trigonal Nb₂V₄O₉ [P-3c1], gap: HSE06, wavelength: 633, thickness: 200 | r2SCAN+U with independent particles and HSE06's gap, at long wavelengths | independent-particle refractive index in the long-wavelength limit: 3.11 | static birefringence Δn (IPA): 0.293
monoclinic Sr₂LuRuO₆ [P2₁/c], temperature: 300 K | DFT (r2SCAN) | lattice thermal conductivity κL in the a direction: 3.3 W/m-K | b-axis lattice thermal conductivity: 3.2 W/m-K | phonon thermal conductivity parallel to c: 3.4 W/m-K
cubic Sr₂MnHfO₆ [Fm-3m] | hybrid DFT (HSE06) | maximum absolute local magnetic moment on Mn (atomic-sphere integration): 2.59 μ_B
Ce3Zn11 [Immm] | DFT (r2SCAN) | Zn–Zn nearest-neighbor distance: 2.49 Å | minimum Ce–Zn interatomic distance: 3.04 Å
orthorhombic CdSnSbP [I2₁2₁2₁], temperature: 300 K | r2SCAN+rVV10 | lattice thermal conductivity (kL): 5.7 W/m-K | lattice contribution to thermal conductivity in the isotopically pure limit: 5.7 W/m-K | lattice thermal conductivity at a grain size of 100 nm: 2.4 W/m-K | lattice thermal diffusivity: 4.3 mm²/s | CV: 1.32 MJ/(m³ K) | heat-capacity-weighted phonon–phonon linewidth in per cent of frequency: 1.3
CaRh4Si2 [P42/mnm] | DFT (r2SCAN) | Vzz(Si): 2.55 ×10²¹ V/m² | ηQ(Si): 0.37
tetragonal Pd₅Pt₄Bi(112) surface [I4/mmm] | DFT (r2SCAN) | surface energy σ: 1.55 J/m²
monoclinic Na₃NpGe₂Se₆ [C2/m] | hybrid DFT (HSE06) | calculated E_gap: 0.00 eV
tetragonal Li₅La₅Si₄N₁₂ [P-4b2], chromium atom occupying a lithium lattice site (Cr_Li), direct coordinates 0 0.5 0, Wyckoff symbol 2c | hybrid DFT (HSE06) | (3+/2+) CTL above the VBM: 0.88 eV | (3+/2+) CTL below the CBM: 2.66 eV | (2+/+) CTL above the VBM: 1.57 eV | (2+/+) CTL below the CBM: 1.97 eV | (+/0) CTL above the VBM: 2.40 eV | (+/0) CTL below the CBM: 1.14 eV
orthorhombic Na₂MnI₂Br₂ [Cmmm] | r2SCAN+U+rVV10 shifted to the HSE06 gap | refractive index along the a axis at 589 nm: 1.94 | nb(589 nm): 1.91 | refractive index nc at 589 nm: 1.96
cubic Co₇Ga [Fm-3m] | PET-OMat-S (machine-learned potential) | K0: 167 GPa
hexagonal Zr₅Sb₃ [P6₃/mcm], neutral zirconium vacancy (V_Zr) (5-fold site), zirconium-rich, 32 atoms/cell | PET-MAD-S 1.6 (machine-learned potential) | formation energy: 1.62 eV